Calculated properties

## CoB (space group Pnma), at T = 600 K
r²SCAN results
median speed (heat carriers along the best direction): 3.2 km/s
median lifetime (heat carriers along the best direction): 4.2 ps